First-principles data

ScRhIrGa [F-43m], 193Ir Mössbauer spectrum / DFT-r2SCAN / Ir isomer shift δ (vs. Ir metal) -0.35 mm/s / electric quadrupole splitting at the iridium nucleus 0.00 mm/s